First-principles data

When Ga2CuPt4Mn (P4/mmm, no. 123) is calculated with DFT (r2SCAN), the magnitude of the spin contribution to the manganese magnetic moment in the presence of SOC is 3.94 μB.